Formula  Symmetry  Case  Theory  Remark  Result
Y4SiSe2S  #10  -  r2SCAN  -  abs. cross section per particle volume (small sphere in water, 400–700 nm) 19 μm²/μm³; abs. cross section per particle volume (small sphere in water, 700–1350 nm) 18 μm²/μm³
PrO(NO3)  #39  -  r²SCAN+rVV10  4f levels left out  energy above the convex hull 37 meV atom⁻¹; ρ_calc 4.63 g/cc
AgAlCr4Se8  #216  -  r²SCAN and HSE06  signs depend on the cell's orientation  d14 coefficient -3.0 pC/N
CuCd24Zn7O32  #8  -  HSE06  -  calculated energy band gap 1.2 eV
GaAl5Sb6  #25  neutral antisite Ga on the Sb sublattice (Ga_{Sb}) (site 1 of 4), 48-atom host supercell  DD-PBE0  -  calculated largest energy gap near the Fermi level 0.766 eV; largest on-site spin moment 0.208 μ_B
YRuSi  Pnma  -  r2SCAN  -  Y 4d partial density of states at the Fermi level per eV per Y atom 0.75; Ru 4d partial density of states at the Fermi level per eV per Ru atom 0.84; Si 3p partial density of states at the Fermi level per eV per Si atom 0.51
YSbO2S  #11  -  r2SCAN  -  energy above the convex hull 85 meV atom⁻¹; E_coh per atom 5.29 eV per atom; ρ_calc 5.11 g/cc; ΔHf (incl. SOC) -2.221 eV per atom
MgHg3S2Te2  #160  +2% biaxial strain in (0001), no Poisson relaxation  B3PW91  -  calculated energy band gap 0.3 eV
CrRu6Ga5  #71  -  r2SCAN  -  mean atoms-in-molecules (AIM) charge on Cr 0.96 e; mean atoms-in-molecules (AIM) charge on Ru -0.58 e; mean atoms-in-molecules (AIM) charge on Ga 0.51 e
CsLiSeO3·2H2O  #8  -  r2SCAN  -  Vzz at the Cs nucleus 10.1 ×10²¹ V/m²; η of the EFG at Cs 0.28; modulus of the cesium nuclear quadrupole coupling e²Qq/h 0.835 MHz; highest nuclear quadrupole resonance frequency of cesium 0.178 MHz; Vzz at the Li nucleus 0.072 ×10²¹ V/m²; η of the EFG at Li 0.28
LaAu3In7  #167  -  r2SCAN  -  ωp 3.43 eV; Fermi velocity vF (rms) 6.86 ×10⁵ m/s; electrical resistivity times electron MFP 30.3 ×10⁻¹⁶ Ω m²; ħω_p,min 2.12 eV; Drude plasma energy (maximum over directions) 3.93 eV; figure of merit ρλ along the optimal transport axis 23.8 ×10⁻¹⁶ Ω m²
Y3Ni2Al9  #71  -  r2SCAN  -  DOS at EF 0.37 per eV per atom
B3N2P  #44  +2.4% (100) biaxial strain  GW (G₀W₀@HSE06)  -  calculated energy band gap 1.7 eV
wolframite-type MnMoO4  -  -  Meep, on r²SCAN+U with the gap of HSE06  -  WGP extinction ratio at 248 nm 26.0 dB; transmission of the wire grid at 248 nm 48 %
Na2PdTe2  #36  -  r²SCAN+rVV10  -  Bader volume averaged over Na sites 10.3 Å3; Bader volume averaged over Pd sites 25.7 Å3; Bader volume averaged over Te sites 43.9 Å3
BaMg2Si2O7  #15  +4.5% (001) biaxial strain  PET-MAD-S 1.6 (machine-learned potential)  -  wavenumber of the lowest-lying optical phonon at the Brillouin zone centre (negative if imaginary) 43.60 cm-1
CoCu3  #65  -  LDA  -  electronic density of states near the Fermi level (within about 0.2 eV) 0.644 states/eV per atom; Fermi-surface average of vF 3.602 10⁵ m/s; degree of spin polarisation around EF -39.27 %; GH 79.00 GPa; Young's modulus E in the Hill approximation 210.2 GPa; largest on-site spin moment 1.216 μ_B
AgPtF6  #2  -  r²SCAN shifted to the HSE06 gap  -  calculated onset–gap separation (E_onset − E_gap) 0.07 eV; energy at which direct absorption first reaches 10 per micrometre 1.95 eV; direct absorption coefficient at 589 nm 47 per μm; ideal solar cell efficiency for a 0.5 μm thick absorber with direct absorption only 25.2 %
BaGaSnH  #156  -  r²SCAN + SOC  -  energy separation between the VBM and the split-off band 0.36 eV; spin splitting ΔEVB 0.00 meV; CB spin splitting 0.00 meV; conduction-band spin-splitting coefficient α 0.22 eV Å
akimotoite (MgSiO3)  -  F incorporated on the O sublattice (F_{O})  r²SCAN with HSE06 band edges  -  (-/+) CTL above the VBM 6.87 eV; (-/+) CTL below the CBM 1.26 eV
NbMo3SSe7  #156  -  LDA  -  calculated energy band gap 0.0 eV
Ca4Bi2O9  #165  temperature: 300  Boltzmann equation in the hybrid HSE06  -  orientationally averaged κph at room temperature from the BTE with HSE06 force constants 5.46 W/m·K; min. principal κL (300 K, BTE, HSE06) 5.02 W/m·K; κph anisotropy ratio (max/min, 300 K, HSE06-BTE) 1.13; average phonon broadening relative to mode frequency at room temperature from the BTE with the HSE06 hybrid functional 1.94 %; wave-like tunneling fraction of κL at room temperature from the Boltzmann transport equation with HSE06 7.40 %
CrNb2O3  #123  double counting: following, bands: r2scan, kelvin: 600  r²SCAN+DMFT at 600 K, paramagnetic  -  Eg (DMFT, paramagnetic) 0.0 eV; long-lived local magnetic moment (DMFT) 1.85 μ_B; DMFT instantaneous local magnetic moment 2.37 μ_B
MnVTe3  P21/m  -  r²SCAN+rVV10  -  calculated band gap with SOC 0.00 eV
La0.5Y0.5ScO3–silver tantalate heterointerface grown on AgTaO3(001)  -  -  a dielectric-dependent hybrid + SOC  this method failed a lab check: barrier for electrons  CBO (AgTaO3 − La0.5Y0.5ScO3) -2.419 eV
Sr2YAlTe5  #36  Te vacancy (V_{Te}), crystallographic site 4a located at 0, 0.5, 0.42  r²SCAN+rVV10 with HSE06 band edges  further charges may be stable  zero-phonon line (ZPL) for electron capture at q = +2 1.01 eV; lattice reorganization energy λ (e⁻ capture, initial q = +2) 0.86 eV
SrPt2Al  #166  -  r2SCAN  -  color coordinate L* 81; redness (a*) 0.00; CIE b* 11; CIELAB chroma C* 11
fergusonite LuNbO4  #15  +3% (001) biaxial strain  PBEsol  -  longest Lu bond length in the first coordination shell 2.379 Å; strain perpendicular to the (001) plane -3.328 %
Rb2BaZn2S4  #12  -  r²SCAN+rVV10  -  conduction-band effective mass 0.33 m_e
LaNi2SnSb  #129  -  r2SCAN  -  La 5d partial density of states at the Fermi level per eV per La atom 0.51; La 4f partial density of states at the Fermi level per eV per La atom 0.092; Ni 3d partial density of states at the Fermi level per eV per Ni atom 0.48; Sn 5s partial density of states at the Fermi level per eV per Sn atom 0.039; Sn 5p partial density of states at the Fermi level per eV per Sn atom 0.24; Sb 5s partial density of states at the Fermi level per eV per Sb atom 0.024
Sm8Pd7InSb16  #119  -  PBEsol  -  G-modulus 35 GPa; elastic modulus 91 GPa
nordenskiöldine (CaSn(BO3)2)  -  antisite Ca on the Sn sublattice (Ca_{Sn})  r²SCAN with HSE06 band edges  further charges may be stable  number of singly occupied orbitals in the -1 charge state 1; number of singly occupied orbitals in the -2 charge state 0.00